Computed values

Compound  Space group  System  Functional  Result  expt.
hcp Mg  -  -  PBEsol  phonon-limited in-plane resistivity ρ<sub>ab</sub> at room temperature 3.929 μΩ·cm; phonon contribution to the c-axis resistivity at room temperature 3.381 μΩ·cm; λ<sub>e</sub>-ph 0.235; conduction-electron mean free path at room temperature 26.57 nm  resistivity 4.55 μΩ cm (single crystal, in the basal plane, 298 K), resistivity 3.8 μΩ cm (single crystal, along c, 293 K), electron–phonon coupling constant 0.35
Na<sub>2</sub>TiTeO<sub>6</sub>  #146  -  r2SCAN  magnetic moment 0.00 μB/atom  -
W<sub>5</sub>GeSi<sub>2</sub>  #46  -  PET-MAD-S 1.6 (machine-learned potential)  softest optical mode frequency at q = 0 (negative if unstable) 96.14 cm^-1  -
rock salt TiN  -  uniaxial strain ε = +2.4% along [111]  PBEsol  softest optical mode frequency at q = 0 (negative if unstable) 516.2 cm^-1; phonon-limited in-plane resistivity ρ<sub>ab</sub> at room temperature 14.79 μΩ·cm; phonon contribution to the c-axis resistivity at room temperature 15.86 μΩ·cm; λ<sub>e</sub>-ph 0.691; conduction-electron mean free path at room temperature 4.112 nm  unstrained TiN (NaCl type, Fm-3m): resistivity 22 μΩ cm; unstrained TiN (rock-salt, Fm-3m): resistivity 25 μΩ cm
Pa2O3N  P-4m2  -  r2SCAN  mean atomic volume 13.3 Å³ per atom  -
AgSiF6  P-1  sheet, 1 layer  PBE+D3(BJ)  cleavage energy E<sub>cl</sub> 0.34 J/m2  -
NbRuSi (niobium ruthenium silicide)  #216  same cell size and shape as VRuSi  LDA+SOC  DOS within ~0.2 eV of E<sub>F</sub> 1.041 states/eV per atom; average electron speed at the Fermi level 3.619 10⁵ m/s  -
fluorite-type HgF<sub>2</sub>  -  -  PBEsol  lattice parameter a 5.548 angstrom; crystal density 9.279 g cm⁻³; mean nearest-neighbor separation 2.402 angstrom  a = 5.54 Å (fluorite type)
B2 MgLa  -  uniaxial strain ε = -1% along [001]  LDA  DOS within ~0.2 eV of E<sub>F</sub> 0.943 states/eV per atom; average electron speed at the Fermi level 3.988 10⁵ m/s; strain energy 0.193 meV per atom; longitudinal stress in uniaxial tension (+) or compression (−) -0.234 GPa  -
Ti<sub>2</sub>CuH<sub>2</sub> (titanium copper hydride)  #139  -  r2SCAN  formation enthalpy -0.33 eV atom⁻¹  -
LiGdCu<sub>2</sub>Sb<sub>2</sub> (lithium gadolinium copper antimonide)  #164  -  r2SCAN  mean atomic volume 19.8 Å³ per atom  -
WTiNb2O8  Pm  -0.5% uniaxial strain along [001]  PET-OMat-S (machine-learned potential)  strain energy 0.137 meV per atom; longitudinal stress in uniaxial tension (+) or compression (−) -0.716 GPa  -
LiMn2Ti3O8  R3m  -  r2SCAN  crystal density 4.16 g cm⁻³; decomposition energy ΔE<sub>d</sub> (compound minus competing phases) 44 meV per atom; E<sub>coh</sub> 6.01 eV atom⁻¹; DOS at the Fermi level 0.22 per eV per atom  -
Ca(OH)Br  #186  -  r2SCAN+rVV10  crystal density 3.35 g cm⁻³; decomposition energy ΔE<sub>d</sub> (compound minus competing phases) -66 meV per atom; E<sub>coh</sub> 4.42 eV atom⁻¹  -
intermetallic K<sub>4</sub>MgGa<sub>5</sub>  #44  -  r2SCAN  crystal density 3.03 g cm⁻³; decomposition energy ΔE<sub>d</sub> (compound minus competing phases) 34 meV per atom; E<sub>coh</sub> 2.10 eV atom⁻¹; DOS at the Fermi level 0.34 per eV per atom  -
CdGeN2  Pna21  -  HSE06  calculated smallest valence-to-conduction band separation at the same k-point 2.26 eV  -